Q: What does r2SCAN give for rhombohedral La2NbO4 (#166)?
A: The unit cell volume (hexagonal axes) is 2025 Å³, the number of formula units Z is 18 and the volume per atom is 16.07 Å³.

Task: estimate the PBE result for CrIr3 (Pm-3m).
Answer: unit cell volume (4 atoms) 55.55 Å³

Q: What does Stillinger-Weber (force field) give for rhombohedral Zn5S4Te (#160)?
A: The unit cell volume (hexagonal axes) is 653.2 Å³ and the number of formula units Z is 3.

Q: What does PBEsol give for Rh2CuZn3 (Cmmm)?
A: The unit cell volume (Z = 2) is 154.8 Å³.

Q: What does r2SCAN give for orthorhombic FePt3B2 (#42)?
A: The unit cell volume (24 atoms) is 281.8 Å³.

Task: estimate the PBE+D3(BJ) result for orthorhombic YAl2BN4 (#38).
Answer: unit cell volume (32 atoms) 436.6 Å³

Q: What does r2SCAN give for monoclinic Rb2HfO2(O2) (#15)?
A: The unit cell volume (Z = 4) is 500.9 Å³ and the volume per atom is 17.89 Å³.

Q: What does r2SCAN give for hexagonal Mo3GaC2 (#194)?
A: The unit cell volume (12 atoms) is 148.4 Å³.

Q: What does SevenNet-l3i5+D3(BJ) (machine-learned potential) give for monoclinic In3Ga3S2Se4 (#8)?
A: The unit cell volume is 623.0 Å³, the number of atoms in the cell is 24 and the volume per atom is 25.96 Å³.

Task: estimate the PET-MAD-S 1.6 (machine-learned potential) result for cubic TaMoW2 (#225).
Answer: unit cell volume (16 atoms) 260.5 Å³ and volume per atom 16.28 Å³

Task: estimate the MACE-MPA-0+D3(BJ) (machine-learned potential) result for orthorhombic Li2Bi2SO3 (#44).
Answer: unit cell volume (16 atoms) 294.1 Å³

Q: What does r²SCAN+rVV10 give for Y2NiSb4 (P-4m2)?
A: The unit cell volume is 172.3 Å³, the number of formula units Z is 1 and the volume per atom is 24.62 Å³.

Q: What does r2SCAN give for hexagonal Zr6IrBiSb (#174)?
A: The unit cell volume (Z = 1) is 200.3 Å³.

Q: What does PBEsol give for ScZrRh2 (P4/mmm)?
A: The unit cell volume is 66.93 Å³ and the number of atoms in the cell is 4.

Q: What does r2SCAN give for Fe3Ni (Fm-3m)?
A: The unit cell volume (Z = 4) is 185.6 Å³ and the volume per atom is 11.60 Å³.

Task: estimate the r2SCAN result for tetragonal Pd5PtCu4 (#123).
Answer: unit cell volume 136.2 Å³, number of formula units Z 1 and volume per atom 13.62 Å³